r2SCAN run on tetragonal BaO2 (I4/mmm) finished: electron density-of-states effective mass = 0.66 m₀, effective density of states in the conduction band at room temperature = 1.4e+19 cm⁻³, splitting between the lowest and second-lowest conduction bands = 1.69 eV, hole eff. mass = 2.9 m₀, hole DOS effective mass = 6.2 m₀, effective DOS Nv (T = 300 K) = 3.9e+20 cm⁻³
r2SCAN run on tetragonal Hg₃Rb₄F₁₀ (I4/mmm) finished: electron density-of-states effective mass = 0.55 m₀, effective density of states in the conduction band at room temperature = 1e+19 cm⁻³, splitting between the lowest and second-lowest conduction bands = 0.70 eV, hole eff. mass = 1.6 m₀, hole DOS effective mass = 3.7 m₀, effective DOS Nv (T = 300 K) = 1.8e+20 cm⁻³
r2SCAN run on rhombohedral NbTlF₆ (R-3) finished: electron density-of-states effective mass = 17 m₀, effective density of states in the conduction band at room temperature = 1.7e+21 cm⁻³, splitting between the lowest and second-lowest conduction bands = 0.00 eV, hole eff. mass = 2.1 m₀, hole DOS effective mass = 4.3 m₀, effective DOS Nv (T = 300 K) = 2.2e+20 cm⁻³
r2SCAN run on triclinic KHC₄O₄Cl₂ (P1) finished: electron density-of-states effective mass = 5.8 m₀, effective density of states in the conduction band at room temperature = 3.5e+20 cm⁻³, splitting between the lowest and second-lowest conduction bands = 0.13 eV, hole eff. mass = 4.5 m₀, hole DOS effective mass = 6.1 m₀, effective DOS Nv (T = 300 K) = 3.7e+20 cm⁻³
r2SCAN run on cubic BP finished: electron density-of-states effective mass = 1.4 m₀, effective density of states in the conduction band at room temperature = 4e+19 cm⁻³, splitting between the lowest and second-lowest conduction bands = 0.39 eV, hole eff. mass = 0.35 m₀, hole DOS effective mass = 1.2 m₀, effective DOS Nv (T = 300 K) = 3.3e+19 cm⁻³
r2SCAN run on LaRhSe3 (Pnma) finished: electron density-of-states effective mass = 2.2 m₀, effective density of states in the conduction band at room temperature = 8.4e+19 cm⁻³, splitting between the lowest and second-lowest conduction bands = 0.00 eV, hole eff. mass = 0.70 m₀, hole DOS effective mass = 0.79 m₀, effective DOS Nv (T = 300 K) = 1.8e+19 cm⁻³
r2SCAN run on 2H-CuScO2 (P63/mmc) finished: electron density-of-states effective mass = 2.3 m₀, effective density of states in the conduction band at room temperature = 8.6e+19 cm⁻³, splitting between the lowest and second-lowest conduction bands = 0.38 eV, hole eff. mass = 3.2 m₀, hole DOS effective mass = 19 m₀, effective DOS Nv (T = 300 K) = 2.1e+21 cm⁻³
r2SCAN+U run on rhombohedral CoGeF₆ (R-3) finished: electron density-of-states effective mass = 33 m₀, effective density of states in the conduction band at room temperature = 4.7e+21 cm⁻³, spacing of the two lowest conduction bands in the spin channel of the CBM = 0.28 eV, hole eff. mass = 42 m₀, hole DOS effective mass = 32 m₀, effective DOS Nv (T = 300 K) = 4.5e+21 cm⁻³
r2SCAN+rVV10 run on monoclinic NbSrCsSe₄ (P2₁/m) finished: electron density-of-states effective mass = 1.8 m₀, effective density of states in the conduction band at room temperature = 6.1e+19 cm⁻³, splitting between the lowest and second-lowest conduction bands = 0.22 eV, hole eff. mass = 1.1 m₀, hole DOS effective mass = 2.8 m₀, effective DOS Nv (T = 300 K) = 1.2e+20 cm⁻³
r2SCAN run on monoclinic SrN₃Cl (P2₁/m) finished: electron density-of-states effective mass = 1.2 m₀, effective density of states in the conduction band at room temperature = 3.4e+19 cm⁻³, splitting between the lowest and second-lowest conduction bands = 0.20 eV, hole eff. mass = 8.3 m₀, hole DOS effective mass = 13 m₀, effective DOS Nv (T = 300 K) = 1.1e+21 cm⁻³
r2SCAN+U run on CeCr(AsO4)2 (P-3) finished: electron density-of-states effective mass = 44 m₀, effective density of states in the conduction band at room temperature = 7.3e+21 cm⁻³, spacing of the two lowest conduction bands in the spin channel of the CBM = 0.02 eV, separation between Ec↑ and Ec↓ = 0.85 eV, hole DOS effective mass = 38 m₀, effective DOS Nv (T = 300 K) = 5.9e+21 cm⁻³
r2SCAN run on tetragonal Ta₂BaRb₂O₇ (I4/mmm) finished: electron density-of-states effective mass = 1.1 m₀, effective density of states in the conduction band at room temperature = 3.1e+19 cm⁻³, splitting between the lowest and second-lowest conduction bands = 0.08 eV, hole eff. mass = 3.8 m₀, hole DOS effective mass = 7.0 m₀, effective DOS Nv (T = 300 K) = 4.7e+20 cm⁻³